First-principles data

| formula | space group | system | theory | remark | result |
|---|---|---|---|---|---|
| CsGdHgS3 | Cmcm | - | r²SCAN+rVV10 | - | 5p orbital population per Cs atom (occupied states) 6.0; normalized first moment of the occupied Cs 5p projected density of states about the VBM -7.67 eV; 5d orbital population per Gd atom (occupied states) 1.8; 4f orbital population per Gd atom (occupied states) 7.1; normalized first moment of the occupied Gd 4f projected density of states about the VBM -4.04 eV; 5d orbital population per Hg atom (occupied states) 9.9 |
| beta2-Na₂UF₆ | - | - | r²SCAN+U | - | 6d orbital population per U atom (occupied states) 1.2; normalized first moment of the occupied U 6d projected density of states about the VBM -5.49 eV; 5f orbital population per U atom (occupied states) 2.5; normalized first moment of the occupied U 5f projected density of states about the VBM -1.00 eV; 2p orbital population per F atom (occupied states) 5.6; normalized first moment of the occupied F 2p projected density of states about the VBM -4.33 eV |
| Mo1 Nb1 | Cmmm, orthorhombic | - | DFT-r2SCAN | - | Vzz at the Nb nucleus 2.68 ×10²¹ V/m²; Nb-site field-gradient asymmetry parameter 0.53; abs(CQ) for Nb 20.8 MHz; highest NQR transition frequency for Nb 3.38 MHz; Vzz at the Mo nucleus -2.52 ×10²¹ V/m²; Mo-site field-gradient asymmetry parameter 0.33 |
| Cs2 I1 N3 | P4/mbm, tetragonal | - | r²SCAN+rVV10 | - | linear pressure coefficient of Eg -75.7 meV/GPa; computed V(dE_g/dV) 1.32 eV; computed volume deformation potential of the minimum direct band gap 1.31 eV; bulk modulus under hydrostatic loading 17.4 GPa |
| HfO₂ glass | - | gold interstitial, average over sites | DFT-HSE06 | this method missed its lab check; a learned potential made the glass | vertical CTL (0 → -1) vs. VBM 4.15 eV; vertical charge transition level below the CBM, charge 0 to -1 1.50 eV; vertical CTL (-1 → 0) vs. VBM 1.87 eV; vertical charge transition level below the CBM, charge -1 to 0 3.79 eV |
| ZnCoAl4O8 | F-43m | - | r²SCAN+U | - | E_hull 1 meV/atom; D_calc 4.51 g cm⁻³ |
| Ga5 Rh6 Y1 | Cmmm, orthorhombic | - | DFT-r2SCAN | - | 4d orbital population per Y atom (occupied states) 2.2; centroid of the occupied Y 4d PDOS (EF = 0) -3.63 eV; 4d orbital population per Rh atom (occupied states) 8.4; centroid of the occupied Rh 4d PDOS (EF = 0) -2.98 eV; 4s orbital population per Ga atom (occupied states) 1.0; centroid of the occupied Ga 4s PDOS (EF = 0) -7.86 eV |
| Cd0.979Sr0.021S | P63mc | random alloy | r²SCAN+rVV10 | - | volume per atom 25.2 Å3/atom |
| Cd1 Ir1 O6 Sr2 | C2/m, monoclinic | - | DFT-r2SCAN | - | me* at 17° from the ab-plane normal 2.3 m₀; effective electron mass in the b direction 4.6 m₀; effective electron mass at 17° to the a direction 4.9 m₀ |
| Ba1 Ga3 Os1 | Pm-3m, cubic | - | DFT-r2SCAN | - | 4p orbital population per Ga atom (occupied states) 2.1; centroid of the occupied Ga 4p PDOS (EF = 0) -3.30 eV |
| Al1 Mg1 Zr6 | P4/mmm, tetragonal | indium incorporated on the magnesium sublattice, 1/4 substitution | DFT-HSE06 | - | mean density of states in a window of roughly ±0.4 eV centred on EF 0.703 states/eV per atom |
| Cu2 Ir1 Zn3 Zr3 | P-62m, hexagonal | - | BEEF-vdW | - | mean density of states in a window of roughly ±0.2 eV centred on EF 0.729 states/eV per atom |
| S2 Se1 Zn3 | Cc, monoclinic | sulfur on the zinc site, site 4a: 0.02 0.41 0.01 | r²SCAN with HSE06 band edges | - | (−/2−) charge transition level above the VBM 2.01 eV; (−/2−) charge transition level below the CBM 0.97 eV |
| LiTiTe2 | P-3m1 | (10-10) surface, 10.1 Å film | DFT-r2SCAN | - | magnetization M 0.25 μB/atom |
| Ga2 La1 Mg1 Pd2 | P-3m1, trigonal | - | DFT-r2SCAN | - | 5d orbital population per La atom (occupied states) 2.0; centroid of the occupied La 5d PDOS (EF = 0) -1.98 eV; 4f orbital population per La atom (occupied states) 0.1; centroid of the occupied La 4f PDOS (EF = 0) -1.37 eV; 4d orbital population per Pd atom (occupied states) 9.3; centroid of the occupied Pd 4d PDOS (EF = 0) -3.43 eV |
| Ba3 Bi1 O9 Pd2 | C2/c, monoclinic | - | DFT-r2SCAN | - | DOS at the Fermi level (SOC included) 0.28 per eV per atom |
| Mg2CdZn2Se5 | Imm2 | holes | r²SCAN with spin–orbit coupling | - | highest power factor normalised by the relaxation time at 300 K 6.1 ×10¹⁰ W/(m K² s); highest power factor normalised by the relaxation time at 600 K 12 ×10¹⁰ W/(m K² s); highest power factor normalised by the relaxation time at 900 K 24 ×10¹⁰ W/(m K² s) |
| Eu1 Nb2 O9 Ra3 | P-3m1, trigonal | - | DFT-HSE06 | - | computed Eg (direct) 0.64 eV |
| Fe3 Sc2 Si4 | P2₁/c, monoclinic | - | DFT-r2SCAN | - | largest magnetic moment from the spin density integrated over an atomic sphere 1.63 μB |
| CuAs3O8 | C2/m | - | r²SCAN with spin–orbit coupling | The undoped crystal's own electrons and holes change the coefficient by 10 μV/K or more up to 10²⁰ per cm³ at 300 K, up to 10²¹ at 600 K and up to 10²¹ at 900 K, and the second set's often at heavier doping and lower temperature too. Those values, of which some even have their sign reversed, hang on the gap, and on giving electrons and holes the same relaxation time. r2SCAN usually makes a gap too narrow. HSE06 gives these bands a gap of 0.96 eV; The holes are so heavy that they may hop rather than move in bands, which the calculation assumes | intrinsic Seebeck coefficient at 300 K -178 μV/K; intrinsic Seebeck coefficient at 600 K -131 μV/K; intrinsic Seebeck coefficient at 900 K -121 μV/K |
| Rh5AuGa4 | P4/mmm | - | DFT-r2SCAN | - | elastic constant C11 299 GPa; elastic constant C12 157 GPa; elastic constant C13 157 GPa; elastic constant C33 295 GPa; elastic constant C44 88.1 GPa; elastic constant C66 86.7 GPa |
| α-B | R-3m, rhombohedral | boron vacancy, Wyckoff position 18h (0.14, 0.86, 0.14) | DD-RSH-CAM | - | acceptor ionization energy (0/−) 0.53 eV; (0/−) charge transition level below the CBM 1.61 eV; (−/2−) charge transition level above the VBM 1.60 eV; (−/2−) charge transition level below the CBM 0.53 eV |
| Ba1 La2 O5 Pt1 | P4/mbm, tetragonal | fluorine incorporated on the oxygen sublattice, 2b site (0, 0, 0.5), under growth conditions most favorable to the defect | r²SCAN with HSE06 band edges | - | formation energy in the +1 charge state with the Fermi level at the valence band maximum -0.86 eV; formation energy in the -1 charge state with the Fermi level at the valence band maximum 5.28 eV |
| Ba1 In2 Se4 | Fddd, orthorhombic | indium on the barium site, lattice site 8a (0.12 0.12 0.12), growth environment most favourable for its incorporation | r²SCAN+rVV10 with HSE06 band edges | - | defect formation energy at mid-gap 0.99 eV |